With DFT-r2SCAN, we obtain for monoclinic RuSbPo (#14) a conventional cell volume of 283.3 Å³ and a number of atoms in the cell of 12.
Calculations on tetragonal Sr2CrZn2As2O2 (#139) with DFT-r2SCAN yield a conventional cell volume (Z = 2) of 315.9 Å³ and a volume per atom of 17.55 Å³.
Calculations on CaBi2F8 (I4/mmm) with DFT-PBEsol yield a conventional cell volume (22 atoms) of 344.2 Å³.
With HISS, we obtain for tetragonal TiRhCu2 (#123) a conventional cell volume of 52.27 Å³ and a number of formula units Z of 1.
With r2SCAN+rVV10, we obtain for (NH4)2Nd2(CO3)(C2O4)3·2H2O (P-1) a conventional cell volume of 789.6 Å³ and a number of atoms in the cell of 80.
Calculations on NbSSe (R3m) with rev-vdW-DF2 yield a conventional cell volume (hexagonal axes, 9 atoms) of 185.7 Å³.
With DFT-r2SCAN, we obtain for monoclinic BaAu(SeO3)2 (#15) a conventional cell volume of 714.4 Å³ and a number of atoms in the cell of 40.
Calculations on monoclinic CuNbO3 (#12) with DFT-r2SCAN yield a conventional cell volume of 550.3 Å³, a number of atoms in the cell of 40 and a volume per atom of 13.76 Å³.
Calculations on cubic Mg3CdO4 (#221) with WC yield a conventional cell volume of 86.26 Å³ and a number of formula units Z of 1.
With DFT-r2SCAN, we obtain for Fe2Co3In (P-3m1) a conventional cell volume of 75.42 Å³ and a number of formula units Z of 1.
Calculations on tetragonal RbAgCdTe2 (#119) with DFT-PBEsol yield a conventional cell volume (Z = 2) of 309.8 Å³ and a volume per atom of 30.98 Å³.
Calculations on SrFe2Se4 (Ama2) with r2SCAN+rVV10 yield a conventional cell volume (Z = 4) of 723.8 Å³.
With r2SCAN+rVV10, we obtain for triclinic NaTh2B3N6 (#2) a conventional cell volume (Z = 2) of 287.3 Å³.
With optB88-vdW, we obtain for LaFeGe3 (I4mm) a conventional cell volume (10 atoms) of 194.0 Å³.
Calculations on monoclinic Rb2RuCl4F2 (#12) with r2SCAN+rVV10 yield a conventional cell volume (18 atoms) of 437.9 Å³.
Calculations on tetragonal AlB2N2P (#119) with MS2 yield a conventional cell volume of 111.7 Å³ and a number of formula units Z of 2.
Calculations on trigonal B2NP (#156) with GFN1-xTB (tight binding) yield a conventional cell volume of 84.84 Å³ and a number of formula units Z of 2.
With PET-OMat-S (machine-learned potential), we obtain for cubic ZnHg3S4 (#215) a conventional cell volume of 200.8 Å³ and a number of atoms in the cell of 8.
Calculations on α-zirconium nitride bromide with vdW-DF2 yield a conventional cell volume of 139.1 Å³ and a number of formula units Z of 2.
With rigid-ion Morse (force field), we obtain for MgSiO3 post-perovskite (Cmcm) a conventional cell volume (20 atoms) of 173.9 Å³ and a volume per atom of 8.697 Å³.
With DFT-PBEsol, we obtain for NbTaW2 (Cmm2) a conventional cell volume of 132.1 Å³, a number of formula units Z of 2 and a volume per atom of 16.51 Å³.
With DFT-PBEsol, we obtain for orthorhombic SrPd2In5 (#71) a conventional cell volume (16 atoms) of 368.5 Å³.
With DFT-r2SCAN, we obtain for Zn2Al2SbN5 (C2) a conventional cell volume of 236.4 Å³ and a number of atoms in the cell of 20.
Calculations on monoclinic HfZrMoO6 (#8) with DFT-r2SCAN yield a conventional cell volume of 201.1 Å³ and a number of formula units Z of 2.